Computed values

r2SCAN gives ScRhZn$_2$ in I4/mmm a unit-cell volume of 121.3 Å³ and a number of formula units Z of 2.
PBEsol predicts that KNaH$_2$O$_2$ in Pm has a unit-cell volume (6 atoms) of 79.07 Å³ and a volume per atom of 13.18 Å³.
r2SCAN gives CuAu$_4$Zn$_4$ in I4/mmm a unit-cell volume (Z = 2) of 274.5 Å³ and a volume per atom of 15.25 Å³.
r2SCAN+SOC predicts that AuGa$_2$AlSb$_4$ in C2/m has a unit-cell volume (Z = 2) of 384.8 Å³.
LDA gives CaAg$_2$SiS$_4$ in I222 a unit-cell volume (16 atoms) of 316.8 Å³.
vdW-DF-cx gives AlBN$_2$ in P$\bar{6}$m2 a unit-cell volume (Z = 1) of 46.64 Å³ and a volume per atom of 11.66 Å³.
HSE06 gives BaCaAg$_2$Sn$_2$ in Imm2 a unit-cell volume of 333.8 Å³ and a number of formula units Z of 2.
PBE+U gives EuNi$_5$P$_3$ in Cmcm a unit-cell volume of 486.7 Å³ and a number of formula units Z of 4.
LAK predicts that HfTiWSi$_6$ in P2 has a unit-cell volume of 131.0 Å³ and a number of formula units Z of 1.
vdW-DF3-opt2 gives Bi$_3$SbSe$_6$ in R3m a unit-cell volume (hexagonal axes, 30 atoms) of 851.2 Å³.
r2SCAN gives Ca$_3$Sc$_2$HfAs$_6$ in C2/m a unit-cell volume of 555.4 Å³ and a number of atoms in the cell of 24.
PBEsol predicts that SnGeSTe in Cm has a unit-cell volume (8 atoms) of 200.5 Å³.
HSE06 predicts that Mg$_2$Hf$_3$O$_8$ in P6$_3$mc has a unit-cell volume of 323.2 Å³ and a number of formula units Z of 2.
PBEsol predicts that CoCu in P$\bar{6}$m2 has a unit-cell volume of 21.94 Å³ and a number of formula units Z of 1.
r2SCAN+rVV10+SOC predicts that Ba$_2$ZnCuAl$_6$ in R$\bar{3}$m has a unit-cell volume (hexagonal axes) of 688.3 Å³ and a number of formula units Z of 3.
rVV10 gives NbS$_2$Cl$_2$ in C2/m a unit-cell volume of 440.4 Å³, a number of atoms in the cell of 20 and a volume per atom of 22.02 Å³.
PBE gives Y$_3$Fe$_3$Ga$_4$Al$_4$ in Immm a unit-cell volume of 491.4 Å³ and a number of atoms in the cell of 28.
EAM (force field) predicts that Au$_3$Cu in Imm2 has a unit-cell volume of 121.3 Å³ and a number of atoms in the cell of 8.
PET-OMat-S (machine-learned potential) predicts that Ti$_3$TaAl$_2$C$_2$ in P3m1 has a unit-cell volume (8 atoms) of 113.1 Å³.
r2SCAN gives LiAl(CN2)2 in Pmma a unit-cell volume (16 atoms) of 157.1 Å³ and a volume per atom of 9.820 Å³.
PBEsol gives RuAu$_5$ in C2/m a unit-cell volume of 196.8 Å³, a number of atoms in the cell of 12 and a volume per atom of 16.40 Å³.
r2SCAN+rVV10 gives K$_2$TeI$_6$ (potassium hexaiodotellurate(IV)) in P2$_1$/c a unit-cell volume of 740.3 Å³ and a number of formula units Z of 2.
PBE gives In$_2$GaAlS$_6$ in P$\bar{6}$m2 a unit-cell volume of 214.5 Å³ and a number of atoms in the cell of 10.
r2SCAN+rVV10 gives KNbV$_2$O$_8$ in Pnma a unit-cell volume of 694.1 Å³, a number of atoms in the cell of 48 and a volume per atom of 14.46 Å³.
PBE gives PbHf$_2$SiO$_8$ in P2 a unit-cell volume of 139.0 Å³ and a number of atoms in the cell of 12.
PBEsol predicts that ScMg$_3$ in Pm$\bar{3}$m has a unit-cell volume (Z = 1) of 89.88 Å³.
r2SCAN predicts that ZnHfRuO$_6$ in P4$_2$nm has a unit-cell volume (Z = 2) of 204.5 Å³.
r2SCAN gives LiCeSi$_2$ in Pnma a unit-cell volume (Z = 4) of 320.6 Å³ and a volume per atom of 20.04 Å³.
r2SCAN gives Pb$_2$TmSbO$_6$ in C2/m a unit-cell volume (Z = 2) of 280.6 Å³.
LDA predicts that ReMn2Si in Fm-3m has a unit-cell volume (16 atoms) of 182.8 Å³.
r2SCAN predicts that HfTa$_2$Ge$_6$ in C222 has a unit-cell volume of 295.9 Å³ and a number of formula units Z of 2.
WC gives YInCO in P63mc a unit-cell volume of 123.3 Å³ and a number of formula units Z of 2.